Computed values

According to r2SCAN, O5 Te1 Th1 in C2/c has a hole effective mass in the heaviest direction of 4.79 mₑ, a vertical energy spacing from the valence band edge to the next band below of 0.35 eV, a smallest vertical gap to the next band up among states near the conduction band edge of 1.58 eV, a minimum VB1–VB2 splitting over states near the VBM of 0.15 eV, an energy of the lowest opposite-spin conduction state above the conduction band minimum of 0.00 eV and an energy separation between the VBM and the opposite-spin valence band edge of 0.00 eV.
According to r2SCAN, Cl4 Fe2 O1 in C2/m has a maximum local magnetic moment of 3.37 μ_B, a magnetic polarization J of 0.00 T and an energy of the lowest non-ferromagnetic order relative to the ferromagnetic state of -299.9 meV per magnetic atom.